| Crystal | Symmetry | Functional | Remark | Result |
|---|---|---|---|---|
| WSeS on Bi2Se3 | - | r2SCAN+rVV10 with HSE06 band edges | this method failed a lab check: barrier for holes | barrier height for holes going from Bi2Se3 to WSeS -0.391 eV |
| NbNi4Cu | F-43m | DFT-r2SCAN | - | color coordinate L* 80; CIELAB a* 3; CIE 1976 b* coordinate -1; chroma C* 4 |
| GaAlSeS | P-3m1 | rVV10 | - | electron effective mass m* 0.52 m_e |
| cubic NiAl(111)/trigonal SrSb2O6(10-11) interface | - | r2SCAN+rVV10 | this method failed a lab check: work of separation | work of separation 2.34 J m⁻² |